Calculated properties

Compound; Symmetry; Case; Method; Remark; Result; experiment
PbRb2Te3O12; R-3m; -; DFT (r2SCAN); -; electron effective mass 0.36 m0; -
Pt6MnMg; P4/mmm; -; DFT (r2SCAN); -; B_0 216 GPa; -
CaAl2TiO6; R3; -; r²SCAN+D3(BJ)-ATM; doubtful; electron effective mass 5.21 m0; -
amorphous Ge0.39Se0.31Ga0.3; -; -; r²SCAN+rVV10; a learned potential made the glass; "density 5.056 g/cm³; Young's modulus of elasticity 64.233 GPa; ⟨CN⟩ 3.660; bond length averaged over all bonds 2.476 angstrom; formation energy per atom -0.203 eV/atom"; -
W2CuLaO8; P-1; electron transport; r²SCAN + spin-orbit coupling; -; "thermopower S with 1e+18 carriers/cm³ at 900 K -748 uV/K; thermopower S with 1e+19 carriers/cm³ at 900 K -551 uV/K; thermopower S with 1e+20 carriers/cm³ at 900 K -353 uV/K; thermopower S with 1e+21 carriers/cm³ at 900 K -160 uV/K"; -
C10H18O4S2; P2_1/c; -; r²SCAN+rVV10; -; "formation energy relative to the convex hull 224 meV/atom; cohesive energy 4.27 eV/atom; density 1.42 g/cm³"; -
PtTiSi; P6_3mc; -; HISS; -; theoretical E_gap 0.0 eV; -
C10H10LiNO3; C2; -; hybrid DFT (HSE06); -; "electronic part of the relative permittivity (ε_el) 2.83; refraction index 1.68; birefringence magnitude 0.221; reflectivity below the band gap 0.064; electronic contribution to the polarizability 20.5 Å³ per formula unit"; -
In3Cu2IrMg3; P-62m; -; DFT (r2SCAN); -; cell volume per atom 18 Å3/atom; -
Sr(OH)Br·4H2O; P-1; -; hybrid DFT (HSE06); -; theoretical E_gap 5.5 eV; -
amorphous Si0.58Mg0.42O1.58; -; -; DFT (r2SCAN); a learned potential made the glass; static relative permittivity 6.233; -
CuAg2LaF8; P-1; -; DFT (r2SCAN); -; "stiffness coefficient c45 -6.9 GPa; stiffness coefficient c46 -3.5 GPa; stiffness coefficient c56 0.7 GPa"; -
PdPtSe4; P2/m; -; hybrid DFT (HSE06); -; theoretical E_gap 0.0 eV; -
ordered HgSe0.5Te0.5; P3m1; -; DFT (r2SCAN); -; formation energy from the elements -0.2 eV/atom; -
Sr2Cu3GaGe4; P-4m2; -; DFT (r2SCAN); -; ρλ along the worst axis 41.3 ×10⁻¹⁶ Ω m²; -
FrZn2F6; P-31m; -; DFT (r2SCAN); -; "magnetic moment on the zinc atom 0.16 μ_B; magnetic moment on the fluorine atom 0.12 μ_B"; -
ZnNaKO2(001) slab; C2/c; 6.7 Å thick layer; DFT (r2SCAN); -; surface ionization potential 3.9 eV; -
Cu2CdSiSTe3; Cm; -; DFT (PBEsol); -; min. optical phonon freq. at Γ (imag. as negative) 44.60 cm^-1; -
Mn4V3Si; R-3m; uniaxial strain ∥ [1-100]: +2%; MVS; doubtful; "density of electronic states g(E) within roughly 0.2 eV on either side of the Fermi level 0.564 states/eV per atom; spin polarization around the Fermi energy 26.27 %; largest local magnetic moment (spin contribution) 2.345 μ_B"; -
GaSiAsSe; P3m1; -; r²SCAN+rVV10; -; "effective mass of holes in the a–b plane 1.3 m0; effective mass of holes in the c direction 0.14 m0"; -
CuSrF4; I4_1/a; -; r²SCAN+U; -; "main component V_zz of the EFG tensor at Sr 0.38 ×10²¹ V/m²; asymmetry parameter of the electric field gradient at Sr 0.00; size of the Sr NMR quadrupolar coupling C_Q 2.80 MHz; frequency of the uppermost Sr NQR line 0.466 MHz; main component V_zz of the EFG tensor at Cu -21.3 ×10²¹ V/m²; asymmetry parameter of the electric field gradient at Cu 0.00"; -
InPdCa2(110) slab; P4/mmm; 7.4 Å thick layer; r²SCAN+SOC; -; work function Φ 3.2 eV; -
NaSbSe2; C2/c; -; hybrid DFT (HSE06); -; theoretical E_gap 0.8 eV; NaSbSe2 (Fm-3m): band gap = 1.3 eV (298 K, approximate)
Ag3Au4Zn4; P-1; -; DFT (r2SCAN); -; cell volume per atom 16 Å3/atom; -
InSbSe3; Cmc2_1; valence-band holes; HSE06 + spin-orbit coupling; -; "thermopower S with 1e+18 carriers/cm³ at 900 K 109 uV/K; thermopower S with 1e+19 carriers/cm³ at 900 K 418 uV/K; thermopower S with 1e+20 carriers/cm³ at 900 K 260 uV/K; thermopower S with 1e+21 carriers/cm³ at 900 K 97 uV/K"; -
Ga3Ag2Sc2; Cmcm; -; DFT (r2SCAN); -; "bare Drude plasma energy 3.63 eV; minimum unscreened ħω_p over polarizations 2.68 eV; lowest volume plasmon energy E_p 13.13 eV; plasmonic figure of merit −ε′/ε″ at 633 nm 0.10; solar-weighted absorptance of an optically thick sample 43 %; light transmittance τ_v of a 10 nm layer 29 %"; -
Sn3CaBa; Cmce; -; DFT (r2SCAN); -; "d_NN(Sn–Sn) 2.90 angstrom; shortest Ca–Sn bond length 3.18 angstrom; shortest Ba–Sn bond length 3.54 angstrom"; -
δ-GeS2; -; S_i, optimal growth conditions for forming the defect; r²SCAN+rVV10 with HSE06 band edges; further charges may be stable; "formation energy (charge +2, Fermi level at VBM) 0.07 eV; formation energy (charge +1, Fermi level at VBM) 0.64 eV; formation energy (charge 0, Fermi level at VBM) 1.22 eV; formation energy (charge -1, Fermi level at VBM) 4.40 eV; formation energy (charge -2, Fermi level at VBM) 7.54 eV"; -
Ga2AgPd3; P4/mmm; -; DFT (r2SCAN); -; "reflectance (λ = 450 nm) 47 %; reflectance (λ = 550 nm) 56 %; reflectance (λ = 633 nm) 63 %; reflectance (λ = 650 nm) 64 %"; -
YCu2/InGaP2 (001) interface; -; -; DFT (r2SCAN); -; interfacial energy -1.20 J/m²; -
Na2HPO3; P2_1/c; -; r²SCAN shifted to the HSE06 gap; -; "zero-frequency electronic refractive index 1.54; electronic part of the relative permittivity (ε_el) 2.37; refractive index at 589 nm 1.55; long-wavelength birefringence 0.010; birefringence (λ = 589 nm) 0.010; Abbe number 65"; -
Pt6TaSi4; P-6m2; -; DFT (PBEsol); -; "elastic stiffness c33 288.8 GPa; elastic stiffness c44 53.87 GPa; isotropic Poisson ratio (VRH) 0.408; polycrystalline longitudinal sound velocity 4.354 km/s; aggregate shear-wave velocity V_S 1.717 km/s; Debye temperature from elastic wave velocities 235.6 K"; -